Formula & Symmetry & System & Method & Remark & Result \\
\hline
V$_5$WFe$_4$ & P4/mmm, #123 & - & PBEsol & - & B$_0$ 237 GPa \\
epsilon-Fe2N & P-31m & - & r2SCAN & - & zz component of the Fe electric-field-gradient tensor in its principal axis system 3.69 ×10²¹ V/m²; EFG asymmetry parameter η at the Fe site 0.26 \\
Ti4MnRh5 & P4/mmm & - & r2SCAN & - & formation energy -0.77 eV per atom \\
TiPtAg & P4/nmm, #129 & - & PET-MAD-S 1.6 (machine-learned potential) & - & polycrystalline shear modulus in the Voigt-Reuss-Hill approximation 42.07 GPa; Hill Young's modulus E$_H$ 113.9 GPa; elastic stiffness constant C$_{11}$ 157.3 GPa; elastic stiffness constant C$_{12}$ 141.9 GPa; elastic stiffness constant C$_{13}$ 95.41 GPa; elastic stiffness constant C$_{33}$ 187.4 GPa \\
La$_3$U$_2$Tc$_4$ & C2/m, #12 & - & r2SCAN & - & imaginary part of the interband dielectric function at 3 eV 20; imaginary part of the interband dielectric function at 5 eV 11 \\
Mg$_3$PdAu$_4$ & P4/mmm, #123 & - & r2SCAN & - & palladium 4d density of states at the Fermi energy per eV per palladium atom 0.27; gold 5d density of states at the Fermi energy per eV per gold atom 0.059 \\
PdSi on InAs(001) & - & - & r2SCAN with HSE06 band edges & this method failed a lab check: a barrier's change between two contacts on one III–V crystal; this method failed a lab check: a barrier's change between two nitrides or other such compounds on Si or Ge & n-type Schottky barrier -0.386 eV; p-type Schottky barrier 0.635 eV \\
CsLaCuO$_3$ & C2/m, #12 & - & HSE06 & - & computed direct band gap 3.33 eV \\
Sr$_4$SnBiO & Cmcm, #63 & - & r2SCAN+rVV10 & - & absolute local spin moment on Sn including SOC 0.12 μB \\
NiTa$_2$Te$_2$O$_{10}$ & P$\bar{1}$, #2 & at 300 K & r2SCAN+U & - & frequency at 50% cumulative lattice thermal conductivity 54 1/cm; frequency at 90% cumulative lattice thermal conductivity 254 1/cm \\
In2NAs & Pmc21 & neutral In vacancy (site 2 of 2), 32-atom cell, from the pure elements & WC & doubtful: it includes the strain energy of another functional's geometry & ΔE$_f$ 2.95 eV \\
Y$_2$Pd$_3$Ag$_4$ & C2/m, #12 & - & r2SCAN & - & ρλ product along the least favorable axis 17.7 ×10⁻¹⁶ Ω m² \\
NaSr$_2$CeS$_4$ & P2/m, #10 & - & r2SCAN+rVV10 & - & magnetic moment per atom 0.00 μB/atom \\
Ba$_5$Zn$_4$In & P4/mmm, #123 & - & r2SCAN & - & mean atoms-in-molecules (AIM) charge on Ba 1.06 e; mean atoms-in-molecules (AIM) charge on Zn -1.04 e; mean atoms-in-molecules (AIM) charge on In -1.14 e \\
La2MgAl7 & P-4m2 & - & r2SCAN & metallic, and in good metals electrons carry most of the heat & electronic thermal conductivity κ$_e$ at 300 K estimated using the Wiedemann-Franz law 19 W/mK; B/G 2.05; longitudinal sound velocity v$_L$ 5.49 km s⁻¹; shear wave velocity 2.98 km s⁻¹; average sound velocity 3.33 km s⁻¹; Debye temperature T$_D$ 355 K; minimum lattice thermal conductivity 0.82 W/mK \\
CaFeHf$_2$N$_4$ & Cmcm, #63 & - & r2SCAN & - & absolute local spin moment on Fe including SOC 2.71 μB \\